AgCr2S4 [Fd-3m], at 300 K
functional: DFT-r2SCAN
50% thermal conductivity accumulation frequency at 100 nm grain size: 59 cm⁻¹
90% thermal conductivity accumulation frequency at 100 nm grain size: 159 cm⁻¹

Y2CoMnO6 [P21/c], at 600 K
functional: r2SCAN+U
50% thermal conductivity accumulation frequency at 100 nm grain size: 85 cm⁻¹
90% thermal conductivity accumulation frequency at 100 nm grain size: 280 cm⁻¹